First-principles data

rigid-ion Morse (force field) predicts that ZrGeO4 in P-4m2 has a unit cell volume (6 atoms) of 65.31 Å³.
r2SCAN gives cubic Pd2MnPb in Fm-3m, #225 a unit cell volume of 276.5 Å³, a number of formula units Z of 4 and a volume per atom of 17.28 Å³.
PBEsol gives orthorhombic FeCoNiSi6 in Imm2, #44 a unit cell volume of 227.6 Å³, a number of atoms in the cell of 18 and a volume per atom of 12.65 Å³.
PBEsol predicts that trigonal SnGe4C in P3m1, #156 has a unit cell volume (6 atoms) of 125.8 Å³.
r²SCAN+rVV10 gives triclinic C15H10Cl2N2O2 in P-1, #2 a unit cell volume (62 atoms) of 672.1 Å³.
r²SCAN+rVV10 predicts that orthorhombic AgMg2InTe4 in Pmn21, #31 has a unit cell volume of 535.5 Å³ and a number of atoms in the cell of 16.
optPBE-vdW predicts that InGaAlSbP4 in Pm has a unit cell volume (Z = 1) of 193.7 Å³ and a volume per atom of 24.21 Å³.
r²SCAN+rVV10 gives monoclinic KAgHfSe2S in P21/m, #11 a unit cell volume of 292.0 Å³ and a number of formula units Z of 2.